{"formula": "TiO2", "sg": "R-3", "xc": "HSE06+D3", "total magnetic moment per formula unit [Bohr magnetons]": 0.00}
{"formula": "In4PbBi3", "sg": "I4/mcm", "xc": "r²SCAN+rVV10", "total magnetic moment per formula unit [Bohr magnetons]": 0.00}